Computed values

[the study of a defect (r2SCAN, along one configuration coordinate)] BaV₈O₂₁ in P1̄, no. 2, palladium substituting for vanadium (Pd(V)): Huang-Rhys factor of the defect = 87.8